At the r2SCAN with spin–orbit coupling level, Mn₂NiPd₆ [Fmmm] shows an orbital moments (spins along a, Ni) of 0.055 μB and an orbital moments (spins along b, Ni) of 0.054 μB.
At the r2SCAN with spin–orbit coupling level, La₂FeAuN [P4/mmm] shows an orbital moments (spins along c, Fe) of 0.077 μB, an orbital moments (spins along a, Fe) of 0.036 μB and an orbital moments (spins along a, Au) of -0.003 μB.
At the r2SCAN with spin–orbit coupling level, NiPd14Pt [Amm2] shows an orbital moments (spins along a, Ni) of 0.063 μB, an orbital moments (spins along a, Pt) of 0.152 μB, an orbital moments (spins along c, Ni) of 0.058 μB and an orbital moments (spins along c, Pt) of 0.160 μB.
According to r2SCAN with spin–orbit coupling, In₂CrSbO₈ [Cmmm] has an orbital moments (spins along b, Cr) of -0.011 μB and an orbital moments (spins along c, Cr) of -0.016 μB.